With PET-MAD, anharmonic (SCPH), static frequency at 300 K, on a structure that the potential relaxed and DFT didn't, we obtain for Pd12P2H5 (space group P4mm) (temperature: 300) a static-limit frequency of the softest q = 0 optical phonon at 300 K from SCPH with a machine-learned force field of 24 cm-1.
Calculations on rhombohedral SrCr3(BO3)4 (space group R32) with r2SCAN+U yield an electric field gradient V_zz at Sr of -4.35 ×10²¹ V/m², a (V_xx − V_yy)/V_zz at the Sr site of 0.00, a modulus of the strontium nuclear quadrupole coupling e²Qq/h of 32.1 MHz, a highest Sr NQR frequency of 5.35 MHz, an electric field gradient V_zz at Cr of 3.84 ×10²¹ V/m² and a (V_xx − V_yy)/V_zz at the Cr site of 0.33.
With PBEsol, we obtain for orthorhombic MnCr4Ir4 (space group Imm2) (remark: not the ground state) a net spin moment of 0.12 Bohr magnetons per atom.
With PET-OMat-S (machine-learned potential), we obtain for orthorhombic HfZr2N (space group Immm) (under biaxial strain of -1.5% in the (001) plane) an average volume per atom of 17.7 Å³/atom.
Calculations on tetragonal YTiMnSi2 (space group I-4m2) with r2SCAN yield an average volume per atom of 17.4 Å³/atom.
Calculations on hexagonal Mo3Ru2Ni (space group P-6m2) with HSE06 yield a calculated band gap of 0.00 eV.
With r2SCAN, we obtain for the cubic Mg6Si2N(111) surface (space group Fm-3m) (Mg3Si termination above N) a directionally averaged tensile surface stress of 1.1 N/m.
With r2SCAN+rVV10, we obtain for C3H7KN8O4 (space group P-1) an E_hull of 278 meV/atom, an energy of cohesion of 4.34 eV per atom and a density ρ of 1.85 g/cc.